Computed values

Mg3Ga2Sn2 (C2/m); DFT (r2SCAN); bare plasma frequency ω_pl: 4.72 eV; √⟨v_F²⟩: 8.35 ×10⁵ m/s; ρλ: 19.3 ×10⁻¹⁶ Ω m²; lowest free-carrier plasma energy: 3.72 eV; maximum plasma frequency: 5.21 eV; ρ_0λ along the best axis: 16.3 ×10⁻¹⁶ Ω m²